Calculated properties

* CrIr2Rh (Ama2, No. 40): GGA-PBEsol enthalpy of formation -0.21 eV/atom
* AuOCl (R-3), H substituting for O, 1 in 12: GGA-PBEsol energy of substitution 1.34 eV
* Li2SrGeS4 (I-42m): r²SCAN enthalpy of formation -1.44 eV/atom
* Sr4LaSe5 (I4/mmm, No. 139): r2SCAN+rVV10 shear modulus G 32.7 GPa, Young's modulus 81.2 GPa, Poisson's ratio (μ) 0.24, ρ_calc 4.94 g/cm^3, modulus of hydrostatic compression 52.1 GPa, A^U 1.0